DFT results

Crystal	Symmetry	Method	Result
β-tin silicon	-	GFN1-xTB (tight binding)	conventional cell volume (4 atoms) 67.26 Å³; volume per atom 16.82 Å³
Pd2Zn3	R-3m, No. 166	PET-MAD-S 1.6 (machine-learned potential)	conventional cell volume (hexagonal axes) 211.1 Å³; number of formula units Z 3
Pb2Al	I4/mmm, No. 139	DFT-LDA	conventional cell volume (6 atoms) 153.5 Å³
Zr2NbN3	P-3m1	PET-OMat-S (machine-learned potential)	conventional cell volume 70.46 Å³; number of formula units Z 1; volume per atom 11.74 Å³
C15 YFe2	Fd-3m, No. 227	GGA-PBE	conventional cell volume 383.8 Å³; number of formula units Z 8
HfSiO4 (hafnium silicate)	Cmmm, No. 65	MACE-MPA-0 (machine-learned potential)	conventional cell volume 122.3 Å³; number of atoms in the cell 12
AlTa5C6	P-3m1, No. 164	GGA-PBEsol	conventional cell volume 129.2 Å³; number of atoms in the cell 12; volume per atom 10.77 Å³
GeOsS	P212121	r²SCAN+rVV10	conventional cell volume (24 atoms) 380.9 Å³
Pd3Ga	Pm-3m, No. 221	MACE-MPA-0 (machine-learned potential)	conventional cell volume (4 atoms) 61.34 Å³
ZrNbGa	I4/mmm	mBEEF	conventional cell volume (12 atoms) 224.0 Å³
ScYO2	R-3m	DFT-LDA	conventional cell volume (hexagonal axes, 12 atoms) 177.3 Å³
RuNiGaSi	Pmmm	HSE	conventional cell volume 48.98 Å³; number of formula units Z 1
NaFeIr2O8	P2, No. 3	r²SCAN+U	conventional cell volume 132.7 Å³; number of atoms in the cell 12
Sr2VO4F	P21/c	r²SCAN	conventional cell volume 513.6 Å³; number of formula units Z 4; volume per atom 16.05 Å³
Ba5Zr2P3	Pc, No. 7	r²SCAN	conventional cell volume (Z = 2) 816.2 Å³
MnCl3 (manganese(III) chloride)	R-3, No. 148	r²SCAN+rVV10	conventional cell volume (hexagonal axes) 542.5 Å³; number of formula units Z 6
Ca2UMoO6	R3	r²SCAN+U	conventional cell volume (hexagonal axes) 413.4 Å³; number of atoms in the cell 30
Rb3Y2P3	R-3m	revPBE	conventional cell volume (hexagonal axes, Z = 3) 1063 Å³; volume per atom 44.29 Å³
La2Si3	Imm2, No. 44	optB88-vdW	conventional cell volume (10 atoms) 251.3 Å³; volume per atom 25.13 Å³
Ba3CaPt	P4_1, No. 76	r²SCAN	conventional cell volume (Z = 4) 1024 Å³
NbPS	Immm, No. 71	GGA-PBE	conventional cell volume 195.8 Å³; number of atoms in the cell 12
YOBr (yttrium oxybromide)	I4/mmm, No. 139	r²SCAN+D3	conventional cell volume (12 atoms) 275.3 Å³
Ca2Nb2O7 (calcium pyroniobate)	P-1, No. 2	r²SCAN	conventional cell volume (22 atoms) 325.4 Å³
NbS2Br2	C2/m, No. 12	r²SCAN+rVV10	conventional cell volume (20 atoms) 486.4 Å³; volume per atom 24.32 Å³